{"formula": "tetragonal intermetallic FeCo7", "sg": "P4/mmm", "xc": "r2SCAN", "computed Eg [eV]": 0.00}
{"formula": "orthorhombic intermetallic CePtGa", "sg": "Pnma", "xc": "r2SCAN", "bulk modulus K [GPa]": 101}
{"formula": "X1-YSO", "case": "interstitial Si (Si_i), in the growth that favours it most", "xc": "r2SCAN with HSE06 band edges", "remark": "further charges may be stable", "formation energy with the Fermi level at midgap [eV]": 2.72}
{"formula": "tetragonal Y2Cu2O2TeSe", "sg": "P4mm", "xc": "r2SCAN", "remark": "signs depend on the cell's orientation", "Pockels tensor component r33 (electronic part) [pm/V]": 0.33, "Pockels tensor component r51 (electronic part) [pm/V]": -0.09, "Pockels tensor component r13 (electronic part) [pm/V]": -0.07}